Simulation summary

| Compound | Space group | Case | experiment | Theory | Result |
|---|---|---|---|---|---|
| Mn1 Na1 Sb1 | P4/nmm, tetragonal | ε_[100] = -1.5%, uniaxial | unstrained Mn1 Na1 Sb1 (PbFCl type, P4/nmm): ordered moment = 4.08 μB (for Mn, extrapolated to 0 K) | hybrid DFT (HSE06) | highest zone-centre vibration of the computed cell 205.3 cm⁻¹; largest spin moment on one atom 4.586 μB; energy relative to the unstrained cell 0.945 meV/atom; uniaxial stress, positive in tension -0.797 GPa |
| Se2S | P21 | holes | - | r²SCAN+SOC | highest power factor over relaxation time (with a coefficient of at least 100 microvolt per K, 300 K) 4.8 ×10¹⁰ W/(m K² s) |
| Al1 Fr1 Se2 | C2/c, monoclinic | - | - | r²SCAN+rVV10 shifted to the HSE06 gap | refractive index at 589 nm (perpendicular to the bc plane) 2.08; refractive index at 589 nm (along b) 2.09; refractive index at 589 nm (along c) 2.17 |
| La5NiSn2 | Pbam | - | - | DFT (r2SCAN) | absorption of a small sphere in water (400 to 700 nm) 18 μm²/μm³; absorption of a small sphere in water (700 to 1350 nm) 5.7 μm²/μm³ |
| Be2 Mg2 S1 Te3 | P-4m2, tetragonal | - | - | vdW-DF3-opt1 | lowest optical phonon at the zone centre (negative if imaginary) 32.67 cm⁻¹ |
| Co1 La1 O6 Te1 | P312, trigonal | at 600 kelvin | - | r²SCAN+U | lattice thermal conductivity within one 100 nm grain (a) 4.0 W/(m K); lattice thermal conductivity within one 100 nm grain (b) 4.0 W/(m K); lattice thermal conductivity within one 100 nm grain (c) 3.2 W/(m K) |
| Ag4 Ca1 In6 | I-42m, tetragonal | - | - | DFT (r2SCAN) | permittivity at 633 nm (ε1) -19; permittivity at 633 nm (ε2) 21 |
| Cd2 Mg3 S3 Se2 | Imm2, orthorhombic | - | - | BEEF-vdW | electron effective mass 0.20 m_e |
| Be1 S4 Zn3 | R3m, rhombohedral | - | - | r²SCAN+rVV10 | density 3.82 g/cm³; energy above competing phases 35 meV/atom; cohesive energy 3.65 eV/atom |
| C15 HfW2 | Fd-3m, cubic | - | - | DFT (r2SCAN) | states at the Fermi level 0.36 per eV per atom |
| Bi6 O16 P2 Zr1 | C2, monoclinic | - | - | DFT (r2SCAN) | energy above hull 0.0 meV/atom; cohesive energy 4.85 eV/atom; density 7.73 g/cm³; formation energy with spin-orbit coupling -1.876 eV/atom |
| Mg3 S1 Te2 | Cc, monoclinic | (001)-plane biaxial strain: -0.75% | - | DFT-LDA | energy relative to the unstrained cell 0.787 meV/atom; mean in-plane stress, positive in tension -0.583 GPa |
| Al4 Mg1 Te7 | P1, triclinic | - | - | HSEsol, of the electrons alone, at long wavelengths | birefringence 0.038; refractive index 2.588 |
| Nb6MnSn | Pm-3 | - | - | DFT (r2SCAN) | reflectance (450 nm) 58 %; reflectance (550 nm) 60 %; reflectance (633 nm) 66 %; reflectance (650 nm) 66 % |
| Ag2 Cl8 Cs1 Ir1 | P-1, triclinic | - | - | hybrid DFT (HSE06) | sizes of the largest moments within atomic spheres (Ir) 0.48 μB; sizes of the largest moments within atomic spheres (Ag) 0.25 μB; sizes of the largest moments within atomic spheres (Cl) 0.20 μB |
| Si4 Ti5 | P4_12_12, tetragonal | (302) face | - | DFT (r2SCAN) | work function 4.4 eV |